First-principles data

LiCu₅Pt₆O₁₂ (P2/m), (013)-oriented surface by r2SCAN meta-GGA (remark: on (013), O next to Pt, H to O) → E_ads(dissociated H₂O, adjacent fragments, r2SCAN) -1.36 eV